DFT results

- MgNaP (space group P4/nmm): hybrid DFT (HSE06) calculated least direct gap 2.42 eV
- LaMnS3 (space group Pnma): hybrid DFT (HSE06) calculated least direct gap 0.45 eV
- AlSi2Te (space group P-3m1): hybrid DFT (HSE06) calculated least direct gap 1.94 eV, calculated band gap with spin-orbit coupling 1.34 eV
- CeNa3Pu2S6 (space group C2/m): hybrid DFT (HSE06) calculated least direct gap 2.50 eV
- Mg2O4S2 (space group Pna2_1): r²SCAN+rVV10 calculated least direct gap 4.83 eV
- C20H26N4O6 (space group P-1): hybrid DFT (HSE06) calculated least direct gap 4.62 eV, calculated band gap with spin-orbit coupling 4.59 eV
- AlGaLi2O4 (space group Pmn2_1): hybrid DFT (HSE06) calculated least direct gap 5.74 eV, calculated band gap with spin-orbit coupling 5.73 eV
- RbCmPo2 (space group R-3m): hybrid DFT (HSE06) calculated least direct gap 1.75 eV
- C14H8Cl2N4O2 (space group C2/m): hybrid DFT (HSE06) calculated least direct gap 4.63 eV, calculated band gap with spin-orbit coupling 4.62 eV
- BrClGd2O2 (space group P4mm): r²SCAN+rVV10 calculated least direct gap 4.31 eV
- Na2In2RhO6 (space group C2/m): hybrid DFT (HSE06) calculated least direct gap 1.64 eV
- CH7F5N4Zr (space group Pnma): hybrid DFT (HSE06) calculated least direct gap 6.14 eV, calculated band gap with spin-orbit coupling 6.11 eV
- AgF5Hf (space group Immm): hybrid DFT (HSE06) calculated least direct gap 5.25 eV, calculated band gap with spin-orbit coupling 4.77 eV, calculated least direct gap with spin-orbit coupling 5.13 eV
- C6H12N2O2S (space group P-1): r²SCAN+rVV10 calculated least direct gap 4.06 eV
- F3Sn (space group Fm-3m): hybrid DFT (HSE06) calculated least direct gap 4.70 eV
- CdAlAsTe (space group P3m1): hybrid DFT (HSE06) calculated least direct gap 1.07 eV, density 5.02 g/cm³, energy above competing phases 127 meV/atom
- Al2Ge2O8Sr (space group P-3): hybrid DFT (HSE06) calculated least direct gap 5.86 eV, calculated band gap with spin-orbit coupling 5.73 eV
- Ca4LuO(BO3)3 (lutetium calcium oxyborate) (space group Cm): hybrid DFT (HSE06) calculated least direct gap 6.24 eV, calculated band gap with spin-orbit coupling 6.24 eV
- Mg(BF4)2 (space group C2/m): hybrid DFT (HSE06) calculated least direct gap 10.78 eV, calculated band gap with spin-orbit coupling 10.78 eV
- Cu2LuO4 (space group C2/c): r²SCAN+U calculated least direct gap 0.78 eV
- C14H14N2O4Zn (space group P-1): r²SCAN+rVV10 calculated least direct gap 2.53 eV
- C16H22O14P4Pr2 (space group P-1): hybrid DFT (HSE06) (remark: 4f levels left out) calculated least direct gap 4.70 eV
- O6Sc3Y (space group Ia-3): DFT (r2SCAN) calculated least direct gap 4.23 eV
- B4Mn3O12Y (space group R3): hybrid DFT (HSE06) calculated least direct gap 2.73 eV